First-principles data

hexagonal Cd3B2Si3C2 [P-6m2, no. 187]
functional: revPBE
density of states within about 0.2 eV of the Fermi level: 0.247 states/eV per atom

cubic PdSi (001) surface [P213, no. 198], 7.3 Å thick
functional: r2SCAN
density of states within about 0.2 eV of the Fermi level: 0.301 states/eV per atom

AuIn2 [Fm-3m], -1% uniaxial strain along [001]
functional: PBE
density of states within about 0.2 eV of the Fermi level: 0.352 states/eV per atom
mean Fermi velocity: 11.59 10⁵ m/s
energy relative to the unstrained cell: 0.293 meV/atom
uniaxial stress, positive in tension: -0.387 GPa

NbMo2Se4 [C2/m], +3% uniaxial strain along [001], other dimensions held
functional: PBEsol
density of states within about 0.2 eV of the Fermi level: 0.542 states/eV per atom
energy relative to the unstrained cell: 8.764 meV/atom
uniaxial stress, positive in tension: 5.231 GPa

hexagonal TiWAlC [P-6m2, no. 187], lattice parameters set to HfWAlC values
functional: PBEsol
density of states within about 0.2 eV of the Fermi level: 0.516 states/eV per atom

orthorhombic Ni3Cu3Sn2 [Pmm2, no. 25]
functional: PBE
density of states within about 0.2 eV of the Fermi level: 0.502 states/eV per atom

alpha-NiS, uniaxial ε_[1-100] = -2.4%, ε_⊥ = 0
functional: r2SCAN
density of states within about 0.2 eV of the Fermi level: 0.619 states/eV per atom
Drude plasma energy (mean over directions): 4.546 eV
resistivity times mean free path, ρλ (mean over directions): 10.97 10⁻¹⁶ Ω m²
energy relative to the unstrained cell: 4.710 meV/atom
uniaxial stress, positive in tension: -4.938 GPa

D022 TaGa3
functional: r2SCAN
density of states within about 0.2 eV of the Fermi level: 0.155 states/eV per atom
mean Fermi velocity: 3.859 10⁵ m/s

W3Nb2 [R-3m]
functional: PBEsol
density of states within about 0.2 eV of the Fermi level: 0.467 states/eV per atom
shear modulus (Hill average): 103.7 GPa
Young's modulus (Hill average): 274.9 GPa
elastic constant C11: 399.4 GPa
elastic constant C12: 187.6 GPa
elastic constant C13: 204.4 GPa

anti-CdI2-type Ta2C
functional: PBE
density of states within about 0.2 eV of the Fermi level: 0.236 states/eV per atom
mean Fermi velocity: 4.463 10⁵ m/s

Pd [Fm-3m], at 15 GPa
functional: PBE
density of states within about 0.2 eV of the Fermi level: 2.087 states/eV per atom
mean Fermi velocity: 2.987 10⁵ m/s
Drude plasma energy (mean over directions): 7.544 eV
resistivity times mean free path, ρλ (mean over directions): 4.088 10⁻¹⁶ Ω m²
observed: Pd (Fm-3m) at ambient pressure: plasma energy 5.5 eV

Ti2AlB [P63/mmc]
functional: WC
density of states within about 0.2 eV of the Fermi level: 0.688 states/eV per atom

tetragonal TaNb2C3 [I4/mmm, no. 139], lattice parameters set to TaNb2N3 values
functional: r2SCAN
density of states within about 0.2 eV of the Fermi level: 0.271 states/eV per atom

rock-salt AgF [Fm-3m, no. 225], (110)-plane biaxial strain: +1%
functional: r2SCAN
remark: doubtful
density of states within about 0.2 eV of the Fermi level: 0.093 states/eV per atom

tetragonal In2BAs2Sb [I-4m2, no. 119]
functional: PBEsol
density of states within about 0.2 eV of the Fermi level: 0.223 states/eV per atom

FeCo2NiB2 [Fmm2], (110) surface, 7.2 Å film
functional: BLYP
density of states within about 0.2 eV of the Fermi level: 0.900 states/eV per atom
spin polarisation near the Fermi level: -51.82 %
largest spin moment on one atom: 2.686 μB

tetragonal LaRh2B2C [I4/mmm, no. 139], lattice parameters set to LaNi2B2C values
functional: BLYP
density of states within about 0.2 eV of the Fermi level: 0.341 states/eV per atom

rock-salt YS [Fm-3m, no. 225]
functional: PBE
density of states within about 0.2 eV of the Fermi level: 0.460 states/eV per atom
mean Fermi velocity: 8.638 10⁵ m/s
Drude plasma energy (mean over directions): 6.729 eV
resistivity times mean free path, ρλ (mean over directions): 10.07 10⁻¹⁶ Ω m²

AlB2-type MgB2 [P6/mmm]
functional: WC
density of states within about 0.2 eV of the Fermi level: 0.236 states/eV per atom
mean Fermi velocity: 8.339 10⁵ m/s

tetragonal Zr3Si (110) surface [P42/n, no. 86], 7.7 Å thick
functional: LDA
density of states within about 0.2 eV of the Fermi level: 1.105 states/eV per atom

RuCuAl2 [P4/mmm], (110) surface, 6.5 Å film
functional: PBE
density of states within about 0.2 eV of the Fermi level: 0.435 states/eV per atom

hexagonal ZrMoNb2N4 [P-6m2, no. 187]
functional: r2SCAN
density of states within about 0.2 eV of the Fermi level: 0.401 states/eV per atom
shear modulus (Hill average): 168.4 GPa
Young's modulus (Hill average): 428.8 GPa
elastic constant C11: 563.7 GPa
elastic constant C12: 198.2 GPa
elastic constant C13: 177.0 GPa

rock-salt NbC [Fm-3m], +1.6% biaxial strain in the (001) plane, other dimensions held
functional: PBEsol
density of states within about 0.2 eV of the Fermi level: 0.376 states/eV per atom
mean Fermi velocity: 7.946 10⁵ m/s
Drude plasma energy (mean over directions): 7.389 eV
Drude plasma energy (in the basal plane): 7.380 eV
Drude plasma energy (along c): 7.409 eV
resistivity times mean free path, ρλ (mean over directions): 7.263 10⁻¹⁶ Ω m²

tetragonal RbSe2 [I4/mmm, no. 139]
functional: PBE+D3
density of states within about 0.2 eV of the Fermi level: 1.224 states/eV per atom
mean Fermi velocity: 2.306 10⁵ m/s

hexagonal Lu [P63/mmc, no. 194], under uniaxial strain of +1% in the [0001] direction
functional: PBEsol
density of states within about 0.2 eV of the Fermi level: 1.632 states/eV per atom
mean Fermi velocity: 3.232 10⁵ m/s
Drude plasma energy (mean over directions): 4.350 eV
Drude plasma energy (in the basal plane): 3.688 eV
Drude plasma energy (along c): 5.438 eV
resistivity times mean free path, ρλ (mean over directions): 9.372 10⁻¹⁶ Ω m²

Ti2CS MAX phase, +2% (0001) biaxial strain, out-of-plane dimension fixed
functional: r2SCAN
density of states within about 0.2 eV of the Fermi level: 0.286 states/eV per atom
energy relative to the unstrained cell: 13.56 meV/atom
mean in-plane stress, positive in tension: 8.311 GPa

β-Sn, 2 GPa
functional: LDA
density of states within about 0.2 eV of the Fermi level: 0.443 states/eV per atom
mean Fermi velocity: 13.38 10⁵ m/s
Drude plasma energy (mean over directions): 9.415 eV
Drude plasma energy (in the basal plane): 9.681 eV
Drude plasma energy (along c): 8.858 eV
resistivity times mean free path, ρλ (mean over directions): 8.094 10⁻¹⁶ Ω m²

Ti2AlC MAX phase, 15 GPa
functional: r2SCAN
density of states within about 0.2 eV of the Fermi level: 0.322 states/eV per atom

cubic Cu [Fm-3m, no. 225], (001)-plane biaxial strain: -0.8%
functional: r2SCAN
density of states within about 0.2 eV of the Fermi level: 0.285 states/eV per atom
mean Fermi velocity: 11.40 10⁵ m/s
Drude plasma energy (mean over directions): 9.298 eV
Drude plasma energy (in the basal plane): 9.295 eV
Drude plasma energy (along c): 9.304 eV
resistivity times mean free path, ρλ (mean over directions): 6.537 10⁻¹⁶ Ω m²
observed: unstrained Cu (Fm-3m): plasma energy 9.3 eV (optical constants), plasma energy 8.9 eV, plasma energy 8.76 eV (Drude fit to optical data)

hexagonal CoRh [P-6m2, no. 187]
functional: PW91
density of states within about 0.2 eV of the Fermi level: 1.161 states/eV per atom
mean Fermi velocity: 3.471 10⁵ m/s
spin polarisation near the Fermi level: -17.66 %
largest spin moment on one atom: 1.942 μB

rock-salt ZrC [Fm-3m]
functional: PBEsol
density of states within about 0.2 eV of the Fermi level: 0.154 states/eV per atom
mean Fermi velocity: 5.585 10⁵ m/s
Drude plasma energy (mean over directions): 3.169 eV
resistivity times mean free path, ρλ (mean over directions): 31.45 10⁻¹⁶ Ω m²

HfWRuC [P-6m2]
functional: r2SCAN
density of states within about 0.2 eV of the Fermi level: 0.442 states/eV per atom